{"formula": "Hf2Rh2Al", "sg": "Immm", "xc": "r²SCAN", "DOS(EF) [per eV per atom]": 0.69}
{"formula": "brookite (TiO2)", "case": "interstitial Ti", "xc": "r2SCAN with HSE06 band edges", "remark": "further charges may be stable", "number of unpaired electrons per defect of charge +4": 0.00, "number of unpaired electrons per defect of charge +3": 1, "number of unpaired electrons per defect of charge +2": 0.00}
{"formula": "Ga2Co3Y", "sg": "P6/mmm, hexagonal", "xc": "r²SCAN", "computed energy gap [eV]": 0.00}
{"formula": "AuAgCu", "sg": "P21/m, monoclinic", "xc": "r²SCAN", "principal EFG component Vzz at the Cu site [×10²¹ V/m²]": 1.62, "EFG asymmetry (Cu)": 0.13, "Cu quadrupolar coupling constant CQ (absolute value) [MHz]": 8.62, "highest nuclear quadrupole resonance frequency of copper [MHz]": 4.32, "principal EFG component Vzz at the Ag site [×10²¹ V/m²]": 1.12}
{"formula": "PuRbCsO3", "sg": "C2/c, monoclinic", "xc": "r2SCAN+U", "Rb quadrupolar coupling constant CQ (absolute value) [MHz]": 18.3, "highest nuclear quadrupole resonance frequency of rubidium [MHz]": 9.13}
{"formula": "GeNb3S6", "sg": "P63/mcm, hexagonal", "case": "conduction-band electrons", "xc": "HSE06 with spin–orbit coupling", "Seebeck coefficient S at T = 600 K and doping concentration 1e+18 cm⁻³ [uV/K]": 21, "Seebeck coefficient S at T = 600 K and doping concentration 1e+19 cm⁻³ [uV/K]": 21, "Seebeck coefficient S at T = 600 K and doping concentration 1e+20 cm⁻³ [uV/K]": 22, "Seebeck coefficient S at T = 600 K and doping concentration 1e+21 cm⁻³ [uV/K]": 27}
{"formula": "Y2SnC", "sg": "R-3m", "xc": "SOGGA", "computed energy gap [eV]": 0.00}
{"formula": "TiS", "sg": "P63/mmc, hexagonal", "case": "ε_[1-100] = -3.6%, uniaxial", "xc": "LDA", "remark": "without LO-TO splitting", "ω_max(Γ) [cm-1]": 377}
{"formula": "Ba4Sb6O19", "sg": "I23, cubic", "case": "Cl incorporated on the O sublattice, site 2a: 0 0 0", "xc": "DD-RSH-CAM", "remark": "further charges may be stable", "charge-state transition level (+/0) referenced to the VBM [eV]": 4.23, "donor ionization energy (+/0) [eV]": 0.05}
{"formula": "Rh2MgCa8", "sg": "C2/m, monoclinic", "xc": "r²SCAN", "DOS(EF) [per eV per atom]": 0.65}
{"formula": "CsLi7(P2O7)2", "sg": "P-1", "xc": "r²SCAN", "average volume of cesium atoms by Bader partitioning [Å^3]": 35.5, "average volume of lithium atoms by Bader partitioning [Å^3]": 3.1, "average volume of phosphorus atoms by Bader partitioning [Å^3]": 2.9, "average volume of oxygen atoms by Bader partitioning [Å^3]": 17.2}
{"formula": "HfLaB4", "sg": "P6/mmm, hexagonal", "xc": "r²SCAN", "DOS(EF) [per eV per atom]": 0.30}
{"formula": "SrS2", "sg": "I4/mcm", "case": "Br on S's site, in the growth that favours it most", "xc": "r2SCAN with HSE06 band edges", "formation energy (charge +1, Fermi level at VBM) [eV]": 1.00, "formation energy (charge 0, Fermi level at VBM) [eV]": 1.64, "formation energy (charge -1, Fermi level at VBM) [eV]": 2.64}
{"formula": "SnCu4BaP2", "sg": "P4/mmm, tetragonal", "xc": "r²SCAN", "Ba 5p PDOS per atom integrated over occupied states": 6.0, "centre of gravity of the occupied Ba 5p states with respect to the Fermi energy [eV]": -13.70, "Cu 3d PDOS per atom integrated over occupied states": 9.7, "centre of gravity of the occupied Cu 3d states with respect to the Fermi energy [eV]": -3.30, "Sn 5s PDOS per atom integrated over occupied states": 1.6, "centre of gravity of the occupied Sn 5s states with respect to the Fermi energy [eV]": -7.54}
{"formula": "TaZnO3 (001)", "sg": "P-1, triclinic", "case": "top layer O, then TaO, from the bulk band edges", "xc": "HSE06", "CBM depth below vacuum [eV]": 3.93}
{"formula": "TlLi2CsCl6", "sg": "Cm, monoclinic", "xc": "r2SCAN+rVV10", "principal EFG component Vzz at the Cs site [×10²¹ V/m²]": 2.63, "EFG asymmetry (Cs)": 0.06, "Cs quadrupolar coupling constant CQ (absolute value) [MHz]": 0.218, "highest nuclear quadrupole resonance frequency of cesium [MHz]": 0.047, "principal EFG component Vzz at the Tl site [×10²¹ V/m²]": 7.04, "EFG asymmetry (Tl)": 0.10}
{"formula": "Al2RuCu", "sg": "P4/mmm, tetragonal", "case": "4:4 superlattice", "xc": "r²SCAN", "D_calc [g/cc]": 6.913, "mean distance to the closest neighbouring atom [Å]": 2.550, "lattice parameter along the a axis [Å]": 3.003, "cell parameter along the c axis [Å]": 23.29, "mean separation ⟨d⟩ between ruthenium and its 8 closest neighbors [Å]": 2.572, "mean separation ⟨d⟩ between copper and its 8 closest neighbors [Å]": 2.578}
{"formula": "SnZrGe2O7", "sg": "C2, monoclinic", "xc": "r²SCAN", "largest electronic linear electro-optic coefficient r^el [pm/V]": 1.61}
{"formula": "Gd2ZrO5", "sg": "Cmcm", "case": "at 300 K", "xc": "r²SCAN", "3rd-order/2nd-order force ratio in percent for thermal displacements with classical statistics": 14, "percent of heat-carrying phonon scattering due to four-phonon processes": 6, "coherence contribution to lattice thermal conductivity in percent": 4}
{"formula": "PdAg3F8", "sg": "R-3m, rhombohedral", "xc": "r²SCAN", "average spin moment per Ag atom including induced moments [μB]": 0.26}
{"formula": "Pd4YP2", "sg": "Cmmm, orthorhombic", "xc": "r²SCAN", "bare intraband plasma frequency ħω_p [eV]": 4.53, "lowest bare plasma energy over all polarisations [eV]": 4.34, "lowest plasmon energy ħω_pl [eV]": 14.11, "plasmonic figure of merit −ε′/ε″ at 633 nm": 0.25, "solar absorptance of an opaque sample [%]": 41, "visible light transmittance of a 10 nm film [%]": 31}
{"formula": "Al3Cu2Ti", "sg": "P4/mmm, tetragonal", "xc": "OFR2", "electronic density of states near the Fermi level (within about 0.2 eV) [states/eV per atom]": 0.373}
{"formula": "ZnNiCa", "sg": "C2/m, monoclinic", "xc": "r²SCAN", "principal EFG component Vzz at the Ca site [×10²¹ V/m²]": -2.56, "EFG asymmetry (Ca)": 0.10, "Ca quadrupolar coupling constant CQ (absolute value) [MHz]": 2.53, "highest nuclear quadrupole resonance frequency of calcium [MHz]": 0.541, "principal EFG component Vzz at the Ni site [×10²¹ V/m²]": 2.40, "EFG asymmetry (Ni)": 0.48}
{"formula": "MgTlNaBr6", "sg": "P-31c, trigonal", "xc": "r2SCAN+rVV10", "principal EFG component Vzz at the Na site [×10²¹ V/m²]": -0.108, "EFG asymmetry (Na)": 0.00, "Na quadrupolar coupling constant CQ (absolute value) [MHz]": 0.272, "highest nuclear quadrupole resonance frequency of sodium [MHz]": 0.136, "principal EFG component Vzz at the Tl site [×10²¹ V/m²]": 1.18, "EFG asymmetry (Tl)": 0.00}